Calculated properties

Q: What does PBEsol give for trigonal W2BaO6 (P-31m, #162)?
A: The unit cell volume (Z = 1) is 137.5 Å³ and the volume per atom is 15.28 Å³.